Calculated properties

Compound & Functional & Remark & Result \\
\hline
film of Ti₂GaC(0001) on Al(111) & r²SCAN+rVV10 & - & ideal work of separation (W_sep) 3.70 J/m2; minimum interfacial distance 2.63 angstrom; Φ(Ti₂GaC) − Φ(Al) 0.717 eV \\
film of Mg(101̄0) on Ga₂Te₅(121), coincidence cell 3 & r²SCAN+rVV10 & this method failed a lab check: work of separation & ideal work of separation (W_sep) 1.12 J/m2 \\
film of AlInP₂(100) [zincblende (110)] on TiPtGe(110) & r²SCAN+rVV10 & - & ideal work of separation (W_sep) 2.73 J/m2; minimum interfacial distance 2.46 angstrom; dipole-induced potential shift at the interface 0.02 eV \\
film of BP(110) on GdScO₃(100) & r²SCAN+rVV10 & - & ideal work of separation (W_sep) 1.75 J/m2; minimum interfacial distance 1.46 angstrom; dipole-induced potential shift at the interface 2.10 eV \\
In(101) on TiN(001) (rock salt structure) & r²SCAN+rVV10 & - & separation work 1.04 J/m2; work of adhesion (limited to the metal's work of cohesion) 1.03 J/m2; equilibrium contact angle 0 deg; interlayer distance at the interface 2.95 angstrom \\
film of Ta₂AlC(0001) on ScPd₃(111) & r²SCAN+rVV10 & - & ideal work of separation (W_sep) 4.52 J/m2; minimum interfacial distance 2.52 angstrom; Φ(Ta₂AlC) − Φ(ScPd₃) 0.57 eV \\
film of Ni₂In₃(101̄0) on Ni₃B(010) & r²SCAN+rVV10 & - & ideal work of separation (W_sep) 4.28 J/m2; minimum interfacial distance 2.31 angstrom; Φ(Ni₂In₃) − Φ(Ni₃B) -0.05 eV \\
film of Nb₂GaC(101̄0) on SrTe(100) & r²SCAN+rVV10 & this method failed a lab check: work of separation & ideal work of separation (W_sep) 0.83 J/m2 \\
I4/mcm CsN3(112) on P42/mnm MgF2(100) & r²SCAN+rVV10 & - & ideal work of separation (W_sep) 0.569 J/m2; minimum interfacial distance 2.19 angstrom; dipole-induced potential shift at the interface -2.18 eV \\
film of AlInP₂(001) [zincblende (100)] on Ar(100) & r²SCAN+rVV10 & - & ideal work of separation (W_sep) 0.112 J/m2; minimum interfacial distance 3.59 angstrom; dipole-induced potential shift at the interface 0.203 eV \\
Fm-3m RbF(100) on I4mm BaSrTi2O6(110) [perovskite (100)] & r²SCAN+rVV10 & - & ideal work of separation (W_sep) 1.71 J/m2; minimum interfacial distance 2.07 angstrom; dipole-induced potential shift at the interface -2.65 eV \\
P-31m CaSb2O6(11-20) on I41/amd ScVO4(110) & r²SCAN+rVV10 & - & ideal work of separation (W_sep) 1.79 J/m2; minimum interfacial distance 1.85 angstrom; dipole-induced potential shift at the interface -0.09 eV \\
film of AlP(110) on ZnGeP₂(110), coincidence cell 4 & r²SCAN+rVV10 & - & ideal work of adhesion 1.20 J/m2; minimum distance across the interface 2.21 angstrom; dipole-induced energy shift at the interface -0.16 eV \\
film of Fe(100) on Ba₃In₂O₆(001) & r²SCAN+rVV10 & this method failed a lab check: work of separation & ideal work of separation (W_sep) 1.47 J/m2 \\
C2/c SrAl4O7(001) on P-4m2 CdZnTe2(100) [zincblende (110)] & r²SCAN+rVV10 & - & ideal work of separation (W_sep) 0.775 J/m2; minimum interfacial distance 2.19 angstrom; dipole-induced potential shift at the interface -0.333 eV \\
film of InAs(110) on CaSe(100) & r²SCAN+rVV10 & - & ideal work of separation (W_sep) 0.53 J/m2; minimum interfacial distance 2.90 angstrom; dipole-induced potential shift at the interface 1.24 eV \\
Ni₂B(101) (CuAl2 structure)–Pb(001) interface & r²SCAN+rVV10 & - & separation work 2.12 J/m2; work of adhesion (limited to the metal's work of cohesion) 0.93 J/m2; equilibrium contact angle 0 deg; interlayer distance at the interface 1.90 angstrom \\
F-43m InP(100) on I41/amd BaCu2O2(001) & r²SCAN+rVV10 & - & ideal work of separation (W_sep) 2.15 J/m2; minimum interfacial distance 1.62 angstrom; dipole-induced potential shift at the interface 3.36 eV \\
film of TlI(010) on Cs₂PtCl₆(110) & r²SCAN+rVV10 & - & ideal work of separation (W_sep) 0.17 J/m2; minimum interfacial distance 3.29 angstrom; dipole-induced potential shift at the interface -0.16 eV \\
film of HoAs(100) on LaMg₃(100) & r²SCAN+rVV10 & - & ideal work of separation (W_sep) 1.20 J/m2; minimum interfacial distance 2.65 angstrom; Φ(HoAs) − Φ(LaMg₃) 0.90 eV \\
film of ThTe(100) on Ca₃Ti₂O₇(100) & r²SCAN+rVV10 & this method failed a lab check: work of separation & ideal work of separation (W_sep) 2.35 J/m2 \\
film of YAlO₃(001) on Si(110) & r²SCAN+rVV10 & - & ideal work of separation (W_sep) 2.16 J/m2; minimum interfacial distance 1.77 angstrom; dipole-induced potential shift at the interface -2.59 eV \\
film of Zr₃Al₃C₅(0001) on AlSb(111)A, coincidence cell 2 & r²SCAN+rVV10 & this method failed a lab check: work of separation & ideal work of separation (W_sep) 1.52 J/m2 \\
bilayer CrPS3 & r²SCAN+rVV10 & this method failed a lab check: work of separation & work of adhesion (Wad) 0.265 J/m2 \\